Computed values

tetragonal Ga2Ir4MnCr [P4/mmm] by r2SCAN meta-GGA -> Mn atomic magnetic moment μ(Mn) 3.83 Bohr magnetons, Ir atomic magnetic moment μ(Ir) 0.22 Bohr magnetons
BaMg2(PO4)2 [R-3] by r2SCAN meta-GGA (remark: without LO-TO splitting) -> highest optical phonon frequency at Γ 1172 cm⁻¹